DFT results

* Bi2 Ca2 Mg1 (Cmc2_1): r2SCAN+rVV10 polar double-well depth (upper bound) 33.8 meV per atom, excess energy of the non-polar reference phase over the polar crystal 33.8 meV per atom